First-principles data

Task: estimate the DFT (r2SCAN) result for SrNiAuZn<sub>2</sub> [Cmcm, orthorhombic].
Answer: volume of the conventional unit cell (Z = 4) 386.9 Å³ and volume per atom 19.35 Å³

Q: What does DFT-PBEsol give for TiTaAl<sub>6</sub> [P4/mmm, tetragonal]?
A: The cell volume V (8 atoms) is 124.6 Å³ and the volume per atom is 15.58 Å³.

Q: What does hybrid DFT (HSE06) give for Li<sub>2</sub>Ti<sub>4</sub>O<sub>9</sub> [P3c1, trigonal]?
A: The unit-cell volume (Z = 2) is 296.1 Å³.

Q: What does PET-OMat-S (machine-learned potential) give for AuAgGa<sub>6</sub> [R-3m, rhombohedral]?
A: The unit cell volume (hexagonal axes) is 471.8 Å³ and the number of atoms in the cell is 24.

Task: estimate the DFT (r2SCAN) result for MnCo<sub>3</sub>P<sub>2</sub> [Pmn2<sub>1</sub>, orthorhombic].
Answer: cell volume V (12 atoms) 132.7 Å³ and volume per atom 11.06 Å³

Q: What does DFT (r2SCAN) give for K<sub>3</sub>LiGe<sub>4</sub> [Pnma, orthorhombic]?
A: The conventional cell volume is 935.7 Å³ and the number of formula units Z is 4.

Task: estimate the PET-OMat-S (machine-learned potential) result for Ti<sub>2</sub>Mn<sub>2</sub>Rh<sub>2</sub>AlGe [P-4m2, tetragonal].
Answer: unit cell volume 107.9 Å³ and number of atoms in the cell 8

Q: What does HISS give for Zr4Sc2C3 [C2/m]?
A: The cell volume V (18 atoms) is 309.1 Å³.